Calculated properties

According to PBEsol, Mg₃CdZn₄O₈ (#156) has a volume of the unit cell of 197.5 Å³, a number of formula units Z of 1 and a volume per atom of 12.34 Å³.

According to r²SCAN+rVV10, YPS₄ (#2) has a volume of the unit cell of 283.4 Å³, a number of atoms in the cell of 12 and a volume per atom of 23.62 Å³.